Computed values

At the r2SCAN+rVV10 level, zirconium disulfide (space group P63mc) shows an E_hull of 0.0 meV per atom, an atomization energy per atom of 5.84 eV per atom and a calculated density of 3.72 g/cm³. Experimentally, ZrS2 (P-3m1) has a cohesive energy of 5.98 eV per atom (heats of formation) and a density of 3.82 g/cm³ (pycnometry). According to r²SCAN, Al3Nb2Y4C3 (space group C2/c) has an electric field gradient Vzz at Nb of 4.51 ×10²¹ V/m², an electric field gradient asymmetry η at the niobium nucleus of 0.25, a magnitude of the Nb quadrupole coupling constant of 34.9 MHz and a highest Nb NQR frequency of 5.79 MHz. At the r²SCAN level, Co3Zr2Sc (space group P4/mmm) shows an electric field gradient Vzz at Sc of -0.43 ×10²¹ V/m², an electric field gradient asymmetry η at the scandium nucleus of 0.00, a magnitude of the Sc quadrupole coupling constant of 2.30 MHz, a highest Sc NQR frequency of 0.494 MHz, an electric field gradient Vzz at Zr of 0.44 ×10²¹ V/m² and an electric field gradient asymmetry η at the zirconium nucleus of 0.00. At the r2SCAN+U level, MoVAlO6 (space group P42nm) (at 300 kelvin) shows a wavenumber below which vibrational modes carry 50% of the heat current of 83 cm⁻¹ and a wavenumber below which vibrational modes carry 90% of the heat current of 269 cm⁻¹. According to r2SCAN with spin–orbit coupling, electron transport in NaInCr2O8·2H2O (space group C2/m) has a largest ratio of power factor to scattering time at 300 K of 17 ×10¹⁰ W/(m K² s), a largest ratio of power factor to scattering time at 600 K of 19 ×10¹⁰ W/(m K² s) and a largest ratio of power factor to scattering time at 900 K of 18 ×10¹⁰ W/(m K² s). At the PBEsol level, RuNiZnGa (space group F-43m) shows a Debye temperature ΘD from the average sound velocity of 412.6 K. According to r²SCAN, AgAs (space group P212121) has a ΔEf of 0.09 eV per atom. At the r2SCAN+rVV10 level, In2Cs3I7 (space group I4/mmm) (remark: has imaginary modes) shows a largest imaginary phonon frequency of -28 cm⁻¹. At the r²SCAN level, Ag7Cu2 (space group I4/mmm) shows a 3d-projected electron count per Cu site in the occupied bands of 9.8, a band center ε_3d − EF of occupied Cu states of -2.52 eV, a 4d-projected electron count per Ag site in the occupied bands of 9.9 and a band center ε_4d − EF of occupied Ag states of -4.89 eV. At the r2SCAN+rVV10 with HSE06 band edges level, the cubic LaAlO3(100)/orthorhombic Ag2O3(010) interface shows a valence band offset of LaAlO3 with respect to Ag2O3 of 0.38 eV and a conduction band offset of LaAlO3 with respect to Ag2O3 of 3.54 eV. According to HSE06, GaAlBSb3 (space group Imm2) has a wavenumber of the lowest-lying optical phonon at the Brillouin zone centre (negative if imaginary) of 59.75 cm⁻¹. According to r²SCAN, Cu2Eu (space group Imma) has a net spin moment of 2.37 Bohr magnetons per atom.